Computed values

Compound & Space group & Functional & Result \\
\hline
monoclinic Mg1 N5 Ta1 Ti2 & Cm, monoclinic & r2SCAN+rVV10 & conventional cell volume 200.5 Å³; number of formula units Z 2; volume per atom 11.14 Å³ \\
orthorhombic Ge2 N2 O1 & Imm2, orthorhombic & r2SCAN+rVV10 & unit-cell volume 135.9 Å³; number of atoms in the cell 10; volume per atom 13.59 Å³ \\
hexagonal C1 Co1 N2 & P6$_{3}$/mmc, hexagonal & GGA-PBEsol & volume of the unit cell (8 atoms) 68.43 Å³ \\
rhombohedral Al1 B2 O6 Sc1 & R$\bar{3}$, rhombohedral & HSE & unit cell volume (hexagonal axes) 267.3 Å³; number of atoms in the cell 30 \\
tetragonal ordered PbHf$_{0.5}$Ti$_{0.5}$O$_{3}$ & I4/m, tetragonal & MACE-MPA-0 (machine-learned potential) & volume of the unit cell (20 atoms) 267.1 Å³ \\
trigonal Al3 Ga3 N2 Sb4 & P3m1, trigonal & PET-MAD-S 1.6 (machine-learned potential) & cell volume V 275.4 Å³; number of formula units Z 1 \\
perovskite RbMnF3 & Pm-3m & PET-OMat-S (machine-learned potential) & unit cell volume 80.17 Å³; number of atoms in the cell 5 \\
trigonal Mo2 N4 Ta1 W1 & P$\bar{3}$m1, trigonal & r2SCAN+SOC & unit cell volume (Z = 1) 81.53 Å³ \\
rhombohedral ordered MgSn$_{0.25}$Ge$_{2.75}$Se$_{6}$ & R3, rhombohedral & r2SCAN+rVV10 & unit cell volume (hexagonal axes, 120 atoms) 2894 Å³ \\
Sc3AlN4 & P2/m & PET-OMAD-S (machine-learned potential) & volume of the conventional unit cell 168.0 Å³; number of formula units Z 2 \\
tetragonal Fe1 Hf5 Zn4 & P4/mmm, tetragonal & r²SCAN & conventional cell volume (Z = 1) 173.3 Å³ \\
orthorhombic Mo1 O3 & Ama2, orthorhombic & PBE+D3(BJ) & cell volume 248.5 Å³; number of atoms in the cell 16 \\